DFT results

BaPd2In (R-3m) was studied in r2SCAN, where its Im ε_inter at ħω = 3 eV equals 6.5 and its Im ε_inter at ħω = 5 eV equals 3.9.
Within r2SCAN, Ru3Ga2Al (Cmmm) is found to have an Im ε_inter at ħω = 0.5 eV of 39, an Im ε_inter at ħω = 0.75 eV of 13, an Im ε_inter at ħω = 1 eV of 6.2, an Im ε_inter at ħω = 1.25 eV of 3.3, an Im ε_inter at ħω = 1.5 eV of 2.0 and an Im ε_inter at ħω = 2 eV of 3.2.
TiWFe4 (F-43m) was studied in r2SCAN, where its Im ε_inter at ħω = 3 eV equals 20 and its Im ε_inter at ħω = 5 eV equals 10.
CuAu3Zn8 (Fmmm) was studied in r2SCAN, where its Im ε_inter at ħω = 3 eV equals 8.0 and its Im ε_inter at ħω = 5 eV equals 4.1.